| Formula | Space group | Method | Conventional cell volume [Å³] | Number of formula units Z |
|---|---|---|---|---|
| Hf6ZrTiN8 | Cm | PBE | 370.8 | 2 |